Simulation summary

Calculations on O4 Sr2 Zr1 in Pbam (at 600 K) with DFT-r2SCAN yield a lattice thermal conductivity κL of 3.3 W/mK, a κL (isotopically pure) of 3.3 W/mK, a lattice thermal conductivity of a polycrystal with 100 nm grains of 2.7 W/mK, a lattice thermal diffusivity αL of 1.3 mm²/s, an isochoric heat capacity per unit volume of 2.63 MJ/(m³ K) and an anharmonic phonon line width in % of frequency (heat-capacity-weighted average) of 7.1.

With DFT-r2SCAN, we obtain for Ag1 Ba4 P1 in P4/mmm a (ρλ)_max (worst transport axis) of 64.0 ×10⁻¹⁶ Ω m².